Simulation summary

ErAgGe in P$\bar{6}$2m, no. 189
functional: r²SCAN
volume of the conventional unit cell: 180.5 Å³
number of formula units Z: 3
volume per atom: 20.05 Å³

IF7 in Aea2
functional: r2SCAN+rVV10
volume of the conventional unit cell (32 atoms): 441.0 Å³

pyrochlore La$_{2}$Sn$_{2}$O$_{7}$
functional: HSE
volume of the conventional unit cell: 1226 Å³
number of atoms in the cell: 88

Na2NdPd2 in P4/mbm
functional: r²SCAN
volume of the conventional unit cell (10 atoms): 243.0 Å³

In5AlN6 in Cm
functional: PET-OMAD-S (machine-learned potential)
volume of the conventional unit cell: 349.9 Å³
number of formula units Z: 2

Pb$_{4}$CdSTe$_{4}$ in R3m, no. 160
functional: r²SCAN
volume of the conventional unit cell (hexagonal axes): 950.2 Å³
number of atoms in the cell: 30

LuBiO$_{2}$ in R$\bar{3}$m, no. 166
functional: r²SCAN
volume of the conventional unit cell (hexagonal axes): 210.1 Å³
number of formula units Z: 3
volume per atom: 17.51 Å³

michenerite (BiPdTe)
functional: r²SCAN
volume of the conventional unit cell: 304.1 Å³
number of formula units Z: 4
volume per atom: 25.34 Å³

Sr$_{2}$LaNbO$_{6}$ in C2/m, no. 12
functional: r²SCAN
volume of the conventional unit cell: 303.8 Å³
number of atoms in the cell: 20

NH4BH4 in F-43m
functional: GGA-PBE
volume of the conventional unit cell: 406.8 Å³
number of formula units Z: 4

Na2PtTe2 in Cmc21
functional: PET-OMat-S (machine-learned potential)
volume of the conventional unit cell: 565.7 Å³
number of formula units Z: 4
volume per atom: 28.29 Å³

Ti6AlSiC4 in P-6m2
functional: GGA-PBEsol
volume of the conventional unit cell: 145.1 Å³
number of atoms in the cell: 12

Sc$_{3}$HfC$_{2}$ in R$\bar{3}$m, no. 166
functional: r²SCAN
volume of the conventional unit cell (hexagonal axes): 310.0 Å³
number of atoms in the cell: 18
volume per atom: 17.22 Å³

In$_{2}$Ga$_{2}$PSbAs$_{2}$ in Pm, no. 6
functional: AM05
volume of the conventional unit cell (8 atoms): 210.0 Å³
volume per atom: 26.26 Å³

K$_{12}$Zn$_{6}$OTe$_{11}$ in Cm, no. 8
functional: r2SCAN+rVV10
volume of the conventional unit cell: 1999 Å³
number of atoms in the cell: 60

Ti$_{4}$ZnPd in Cmmm, no. 65
functional: r²SCAN
volume of the conventional unit cell (12 atoms): 192.7 Å³
volume per atom: 16.06 Å³

RuCoAg$_{2}$Al$_{6}$ in P3m1, no. 156
functional: r2SCAN+rVV10+SOC
volume of the conventional unit cell (Z = 1): 157.1 Å³

Sn$_{3}$GeO$_{8}$ in Cmmm, no. 65
functional: r²SCAN
volume of the conventional unit cell: 272.6 Å³
number of formula units Z: 2
volume per atom: 11.36 Å³

TmIrO$_{4}$ in P2/c, no. 13
functional: r²SCAN
volume of the conventional unit cell: 145.8 Å³
number of formula units Z: 2
volume per atom: 12.15 Å³

Ce$_{2}$SbAs in R$\bar{3}$m, no. 166
functional: r2SCAN+rVV10
volume of the conventional unit cell (hexagonal axes): 366.6 Å³
number of atoms in the cell: 12
volume per atom: 30.55 Å³

HfZrIn in I4mm
functional: r2SCAN+SOC
volume of the conventional unit cell: 133.6 Å³
number of formula units Z: 2
volume per atom: 22.26 Å³

NaAcSb$_{2}$Te in P4/nmm, no. 129
functional: r2SCAN+rVV10
volume of the conventional unit cell: 303.0 Å³
number of atoms in the cell: 10
volume per atom: 30.30 Å³

TaRuSb in F$\bar{4}$3m, no. 216
functional: HSE
volume of the conventional unit cell: 229.9 Å³
number of formula units Z: 4

SbScO$_{3}$ in R3m, no. 160
functional: SOGGA11
volume of the conventional unit cell (hexagonal axes): 240.6 Å³
number of formula units Z: 3

GaAl$_{2}$AsSb$_{2}$ in P3m1, no. 156
functional: GGA-PBE
volume of the conventional unit cell: 167.2 Å³
number of formula units Z: 1

WGeSi in Cm
functional: GGA-PBEsol
volume of the conventional unit cell (24 atoms): 340.1 Å³
volume per atom: 14.17 Å³

Tl$_{4}$MgI$_{6}$ in Im$\bar{3}$m, no. 229
functional: r2SCAN+rVV10
volume of the conventional unit cell: 946.0 Å³
number of atoms in the cell: 22
volume per atom: 43.00 Å³

CuAg in Pm$\bar{3}$m, no. 221
functional: optB88-vdW
volume of the conventional unit cell (Z = 1): 30.05 Å³

RbKMg$_{2}$P$_{2}$ in P4mm, no. 99
functional: GGA-PBEsol
volume of the conventional unit cell: 151.9 Å³
number of formula units Z: 1

RbFe(SeO$_{3}$)(SeO$_{4}$) in R$\bar{3}$m, no. 166
functional: r2SCAN+U
volume of the conventional unit cell (hexagonal axes, 66 atoms): 1049 Å³

CsRbLi$_{4}$BiSb in Pmm2, no. 25
functional: PBEsol+D3
volume of the conventional unit cell: 239.3 Å³
number of formula units Z: 1

Ta2Ru6C in Fm-3m
functional: r²SCAN
volume of the conventional unit cell: 487.8 Å³
number of atoms in the cell: 36